Simulation summary

r2SCAN+U run on monoclinic MgTiO(BO₃) (#14) finished: electrons per atom (filled shells, Ti 3d) = 2.1, band centre from the valence band top (filled shells, Ti 3d) = -3.10 eV, electrons per atom (filled shells, B 2p) = 1.0, band centre from the valence band top (filled shells, B 2p) = -6.82 eV, electrons per atom (filled shells, O 2p) = 5.1, band centre from the valence band top (filled shells, O 2p) = -5.06 eV
r2SCAN run on hexagonal ThGa₂ (#191) finished: electrons per atom (filled shells, Th 6d) = 2.8, band centre from the Fermi level (filled shells, Th 6d) = -2.37 eV, electrons per atom (filled shells, Th 5f) = 0.4, band centre from the Fermi level (filled shells, Th 5f) = -1.84 eV, electrons per atom (filled shells, Ga 4s) = 0.9, band centre from the Fermi level (filled shells, Ga 4s) = -7.49 eV